| Compound | Symmetry | Method | Result |
|---|---|---|---|
| YNiZnSi2 | I-4m2 | r2SCAN meta-GGA | electrons per atom (filled shells, Y 4d) 2.4; band centre from the Fermi level (filled shells, Y 4d) -3.01 eV; electrons per atom (filled shells, Ni 3d) 8.9; band centre from the Fermi level (filled shells, Ni 3d) -2.15 eV; electrons per atom (filled shells, Zn 3d) 9.9; band centre from the Fermi level (filled shells, Zn 3d) -8.19 eV |
| Ti2Ni2Sn | Cmmm | r2SCAN meta-GGA | electrons per atom (filled shells, Ti 3d) 2.9; band centre from the Fermi level (filled shells, Ti 3d) -2.10 eV; electrons per atom (filled shells, Ni 3d) 8.8; band centre from the Fermi level (filled shells, Ni 3d) -2.55 eV; electrons per atom (filled shells, Sn 5s) 1.4; band centre from the Fermi level (filled shells, Sn 5s) -8.06 eV |